We ran r2SCAN with HSE06 band edges on carbon at the phosphorus position (C_{P}) in rhombohedral KZn4P3 (R-3m) (Wyckoff 3b, (x, y, z) = (0, 0, 0.5)) and found that its transition level above valence band (0/-1) is 0.01 eV and its transition level below conduction band (0/-1) is 1.19 eV.

We ran PBE0 on a Si-on-Hf substitution complexed with a Ba-on-Hf substitution (Si$_{Hf}$–Ba$_{Hf}$) in monoclinic HfO$_2$ (remark: the host may rearrange around Ba_Hf–Si_Hf(0)) and found that its transition level above valence band (0/-2) is 2.29 eV.

We ran HSE on O vacancy in alpha-Zn2V2O7 (C2/c) (site 8f at 0.22 0.42 0.11) (remark: further charges may be stable) and found that its transition level above valence band (+2/+1) is 2.28 eV and its transition level below conduction band (+2/+1) is 1.76 eV.

When Zr on Al's site in amorphous Al2O3 (mean over sites) is calculated with HSE (remark: this method failed its lab check; a learned potential made the glass), the transition level above valence band (+1/0) is 4.62 eV, the transition level below conduction band (+1/0) is 0.85 eV, the transition level above valence band (0/-1) is 4.95 eV, the transition level below conduction band (0/-1) is 0.51 eV, the transition level above valence band (+1/-1) is 4.78 eV and the transition level below conduction band (+1/-1) is 0.68 eV.